{"compound": "CaMn6GaGe5", "space_group": "P-6m2, No. 187", "method": "DFT-r2SCAN", "shear modulus G [GPa]": 64}
{"compound": "NiAu4Zn2", "space_group": "I4/mmm, No. 139", "method": "DFT-r2SCAN", "nickel electric field gradient (V_zz) [×10²¹ V/m²]": -0.74, "Ni quadrupolar asymmetry parameter η_Q": 0.00, "Ni quadrupolar coupling constant C_Q (absolute value) [MHz]": 2.92, "highest NQR transition frequency for Ni [MHz]": 1.46, "zinc electric field gradient (V_zz) [×10²¹ V/m²]": 4.34, "Zn quadrupolar asymmetry parameter η_Q": 0.42}
{"compound": "USb", "space_group": "R-3m, No. 166", "method": "r2SCAN+rVV10", "bare intraband plasma frequency ħω_p [eV]": 2.23, "smallest principal value of unscreened ħω_p [eV]": 2.00, "ħω of the lowest plasmon [eV]": 10.98, "solar absorptivity of the opaque material [%]": 60, "T_vis of a 10 nm film [%]": 39, "hyperbolic window width [eV]": 0.00}
{"compound": "Nb2RhPt9", "space_group": "P4/mmm, No. 123", "method": "DFT-r2SCAN", "niobium electric field gradient (V_zz) [×10²¹ V/m²]": -0.54, "Nb quadrupolar asymmetry parameter η_Q": 0.02, "Nb quadrupolar coupling constant C_Q (absolute value) [MHz]": 4.21, "highest NQR transition frequency for Nb [MHz]": 0.702, "rhodium electric field gradient (V_zz) [×10²¹ V/m²]": -1.36, "Rh quadrupolar asymmetry parameter η_Q": 0.64}
{"compound": "ErZnGa", "space_group": "P63/mmc, No. 194", "method": "DFT-r2SCAN", "⟨V_Bader⟩(Er) [Å^3]": 16.7, "⟨V_Bader⟩(Zn) [Å^3]": 18.7, "⟨V_Bader⟩(Ga) [Å^3]": 22.8}
{"compound": "ordered Mg0.875Zn0.125CoN", "space_group": "P-4m2, No. 115", "method": "DFT-r2SCAN", "volume [Å³ per atom]": 12.2}
{"compound": "C9H7AgN2", "space_group": "P21, No. 4", "system": "H-site vacancy (V_H), site 2a at 0.45 0.34 0.78, in equilibrium with the phases into which the crystal would decompose", "method": "r2SCAN+rVV10 with HSE06 band edges", "defect formation energy at mid-gap [eV]": 2.29}
{"compound": "MnSn", "space_group": "P213", "system": "on the lattice of MnGe", "method": "MS1", "magnetization M [Bohr magnetons per atom]": 1.05}
{"compound": "EuCd2As2", "space_group": "P-3m1, No. 164", "system": "151Eu nuclear gamma resonance (NGR) spectrum", "method": "r2SCAN+rVV10", "Eu isomer shift relative to EuF3 [mm/s]": -11.4, "eQV_zz(Eu) [mm/s]": 2.01, "europium electric field gradient (V_zz) [×10²¹ V/m²]": 1.60, "Eu quadrupolar asymmetry parameter η_Q": 0.00}
{"compound": "CuSb(PO4)2", "space_group": "P21/m, No. 11", "method": "DFT-HSE06", "largest sphere-integrated Cu moment magnitude [μB]": 0.78, "largest sphere-integrated Sb moment magnitude [μB]": 0.14, "largest sphere-integrated O moment magnitude [μB]": 0.10}
{"compound": "Na4SnS4", "space_group": "P-421c, No. 114", "method": "DFT-r2SCAN", "remark": "signs depend on the cell's orientation", "nonlinear optical coefficient d14 [pm/V]": 4.98}
{"compound": "ordered Cd0.5Zn0.5SiAs2", "space_group": "I-4, No. 82", "method": "DFT-r2SCAN", "theoretical lowest direct bandgap [eV]": 1.28}
{"compound": "ZrSc3Fe2Pd2", "space_group": "I4mm, No. 107", "method": "DFT-PBEsol", "polycrystalline longitudinal elastic wave velocity v_l [km/s]": 5.377, "v_t (polycrystal) [km/s]": 2.694, "Debye temperature derived from elastic moduli [K]": 356.6}
{"compound": "CaFeIrGe2", "space_group": "I-4m2, No. 119", "method": "PBEsol+DMFT", "max. long-lived d moment (PM state) [μB]": 0.831, "largest instantaneous d-shell magnetic moment [μB]": 1.890, "m*/m_band": 1.738}
{"compound": "UNi2P2", "space_group": "I4/mmm", "system": "(100) surface, 5.6 Å film", "method": "DFT (LDA)", "remark": "doubtful", "surface formation energy [J/m^2]": 2.26}
{"compound": "WInO4", "space_group": "Cmmm, No. 65", "method": "DFT-HSE06", "frequency of the lowest Γ-point optical mode (negative values denote imaginary frequencies) [cm^-1]": 97.63}